When TaTiMoAl8Ni (P3m1, #156) is calculated with r2SCAN, the near-Fermi-level density of states (DOS, window half-width ≈ 0.4 eV) is 0.386 states/eV per atom and the mixing energy relative to Ta2MoAl8Ni and Ti2MoAl8Ni in the P3m1 structure is -7.733 meV/atom.
When NiPt2O6 (P-31m, #162) is calculated with r2SCAN, the m(Ni) is 1.75 μB, the m(Pt) is 0.25 μB and the m(O) is 0.26 μB.
When CaPtGe (Imm2, #44) is calculated with r2SCAN, the shear modulus is 43.7 GPa, the elastic modulus is 114 GPa, the Poisson ratio is 0.30, the theoretical density is 8.61 g/cm³, the bulk modulus of elasticity is 91.7 GPa and the universal anisotropic index is 0.30.
We ran r2SCAN+rVV10 on Cr(110) on top of AlF3(11−20) (remark: this method failed a lab check: a work of adhesion's change between two substrates) and found that its ideal work of separation is 0.830 J m-2, its effective work of adhesion min(W_sep, 2γ_metal) is 0.827 J m-2 and its Young–Dupré contact angle is 137 deg.
We ran r2SCAN shifted to the HSE06 gap on NaAcTc2O8 (I-4, #82) and found that its index of refraction at 589 nm for light polarized perpendicular to the c-axis is 1.88 and its refractive index nc at 589 nm is 2.17.
When H-phase Ti2AlC is calculated with r2SCAN+DMFT at 600 K with a fixed double counting, the DMFT magnetic-ion character of the band-edge states (lesser of the two edge values, 0 if there is no gap or a broad band defines it) is 0.00 %.
We ran r2SCAN+rVV10 on P4_2/mnm TiO2(100) covered by P6_3/mmc Tl(0001) and found that its shortest distance across the interface is 2.55 angstrom and its interface dipole potential is -1.79 eV.
When Ti2TaAl5 (Pmmm) is calculated with LDA, the enthalpy of formation is -0.39 eV per atom.
When TiHS (P-6m2) (double counting: fixed, bands: r2scan, kelvin: 600) is calculated with r2SCAN+DMFT at 600 K with a fixed double counting, the DMFT magnetic-ion character of the band-edge states (lesser of the two edge values, 0 if there is no gap or a broad band defines it) is 0.00 %.
We ran r2SCAN with HSE06 band edges on a Mo atom occupying a vanadium lattice site in tetragonal LaVO4 (I4_1/amd, #141) (remark: further charges may be stable) and found that its zero-phonon transition energy for hole capture by the q = 0 defect is 3.61 eV, its dFC (hole capture, initial charge state 0) is 1.13 eV, its average phonon energy ⟨ħω⟩ for hole trapping at a defect of charge 0 is 85 meV, its lower bound on the HR factor for hole capture at charge 0 is 13.4, its classical barrier height Eb for nonradiative h⁺ capture at q = 0 is 1.35 eV and its peak emission energy Eem for hole capture at charge 0 (if radiative) is 2.47 eV.
When YNi3Zn2 (Cmmm, #65) is calculated with r2SCAN, the density of states at the Fermi energy is 0.71 per eV per atom.
When CuCrAs2S6 (C2) is calculated with r2SCAN+rVV10, the barrier height for layer gliding is 1.69 meV/Å^2 and the energy barrier for interlayer sliding at the more resistant gap if two exist is 1.69 meV/Å^2.
When SrCaNiWO6 (Pc, #7) is calculated with r2SCAN+U and HSE06, the elastic modulus c46 is 0.6 GPa.
We ran r2SCAN+rVV10 shifted to the HSE06 gap on Tl4HoEr3S8 (R-3m) (remark: 4f levels left out) and found that its calculated blueshift of the absorption onset from the bandgap is 1.41 eV, its absorption threshold for vertical transitions at α = 10 μm⁻¹ is 3.73 eV, its direct-transition absorption coefficient α(589 nm) is 0.00 per μm and its ideal solar cell efficiency for a 0.5 μm thick absorber with direct absorption only is 1.1 %.
When Ca3SeS2 (P-3m1) is calculated with r2SCAN, the position of the strongest infrared absorption band is 218 1/cm, the integrated intensity of the strongest infrared absorption band is 1469 km/mol, the infrared intensity sum is 2404 km/mol and the highest polar LO phonon frequency is 333 1/cm.
When KTlPdBr6 (C2, #5) is calculated with r2SCAN+rVV10 shifted to the HSE06 gap, the calculated blueshift of the absorption onset from the bandgap is 0.25 eV, the absorption threshold for vertical transitions at α = 10 μm⁻¹ is 2.90 eV, the direct-transition absorption coefficient α(589 nm) is 0.00 per μm and the ideal solar cell efficiency for a 0.5 μm thick absorber with direct absorption only is 14.7 %.